We ran r²SCAN on Sc3Te (Pnma) and found that its volume of the unit cell (16 atoms) is 388.0 Å³.

When Ni2In-type calcium difluoride (P6_3/mmc) is calculated with r²SCAN, the unit cell volume is 72.04 Å³ and the number of formula units Z is 2.

We ran MACE-MPA-0 (machine-learned potential) on Pr2Ti2O5S2 (I4/mmm) and found that its unit cell volume (22 atoms) is 356.1 Å³.

When orthorhombic La3Pb7 (Cmmm) is calculated with GGA-PBEsol, the conventional cell volume is 596.1 Å³ and the number of formula units Z is 2.

When cubic iridium monosilicide (P2_13) is calculated with GGA-PBEsol, the unit cell volume is 105.8 Å³ and the number of atoms in the cell is 8.

When orthorhombic ordered InP0.25As0.75 (Amm2) is calculated with SevenNet-0 (machine-learned potential), the unit-cell volume (16 atoms) is 458.9 Å³.

We ran GGA-PBE on hexagonal Nb5N6 (P6_3/mcm) and found that its volume of the conventional unit cell is 245.9 Å³ and its number of formula units Z is 2.

We ran SevenNet-0 (machine-learned potential) on tetragonal MgPb (P4/mmm) (remark: doubtful: it relaxed to a cell whose proportions differ from the given one's by over 8%) and found that its unit cell volume is 53.17 Å³, its number of formula units Z is 1 and its volume per atom is 26.59 Å³.

When orthorhombic Ba2Bi2S7 (Imma) is calculated with GGA-PBEsol, the unit cell volume is 1215 Å³, the number of formula units Z is 4 and the volume per atom is 27.62 Å³.

When tetragonal YSc2GaC (P4/mmm) is calculated with GGA-PBEsol, the unit cell volume is 95.11 Å³ and the number of formula units Z is 1.

When Co (Fm-3m) is calculated with GGA-PBE, the unit-cell volume (4 atoms) is 43.65 Å³.

When monoclinic Al5InN4As2 (Cm) is calculated with GGA-PBEsol, the volume of the unit cell is 350.9 Å³ and the number of formula units Z is 2.

We ran revPBE on trigonal LuCuS2 (P3m1) and found that its conventional cell volume is 81.43 Å³, its number of formula units Z is 1 and its volume per atom is 20.36 Å³.

When hexagonal sodium hydride (P6_3/mmc) is calculated with GGA-PBEsol, the unit cell volume (Z = 2) is 55.84 Å³.

We ran PET-OMat-S (machine-learned potential) on orthorhombic ordered Ba0.5Sr0.5ZrO3 (Amm2) and found that its unit cell volume (20 atoms) is 297.4 Å³.

We ran r²SCAN on orthorhombic Hf2ZrGaN (Cmcm) and found that its unit cell volume (20 atoms) is 331.6 Å³.

When orthorhombic LiCuIn4AsPS4 (Pmn2_1) is calculated with r²SCAN, the unit cell volume (24 atoms) is 565.2 Å³ and the volume per atom is 23.55 Å³.

When rhombohedral MgAg3In3 (R3m) is calculated with r²SCAN, the conventional cell volume (hexagonal axes) is 444.6 Å³ and the number of formula units Z is 3.

When monoclinic Sb2STe2 (Cm) is calculated with rev-vdW-DF2, the cell volume is 590.3 Å³ and the number of atoms in the cell is 20.

We ran GGA-PBEsol on cubic W3Ni (Pm-3n) and found that its unit-cell volume (8 atoms) is 115.6 Å³.

When tetragonal ZnMn2WN4 (I-4) is calculated with HSE06, the volume of the conventional unit cell is 203.5 Å³ and the number of formula units Z is 2.

When tetragonal RbCo2P2 (I4/mmm) is calculated with GGA-PBEsol, the cell volume V (10 atoms) is 179.7 Å³ and the volume per atom is 17.97 Å³.

When triclinic C15H11ClN4 (P-1) is calculated with r2SCAN+rVV10, the volume of the conventional unit cell (Z = 2) is 605.1 Å³.

We ran SOGGA on rhombohedral VMoO2 (R-3m) and found that its volume of the unit cell (hexagonal axes, Z = 3) is 123.2 Å³.